r2SCAN on a learned potential's paths run on Sc3SnC (space group Pm-3m), Sc vacancy hopping, path: the easiest finished: migration barrier = 1.83 eV
DFT-r2SCAN run on CaScMg7Sn (space group Cmcm), H in an interstitial position finished: binding energy of one added H atom = 0.53 eV, volume that one added H atom takes up = -0.3 Å³, change of the cell's net moment with one H atom added = 0.00 μB